r²SCAN+rVV10 predicts that TaOBr3 (C2/m) has an electron effective mass of 4.60 electron masses.

DFT (LDA) predicts that ZnBaOSe (P3m1) has an electron effective mass of 0.18 electron masses.

DFT-r2SCAN predicts that LiIn3F6 (Fm-3m) has an electron effective mass of 0.54 electron masses.

DFT-r2SCAN gives Bi₂Li₈Po (Immm) an electron effective mass of 0.38 electron masses.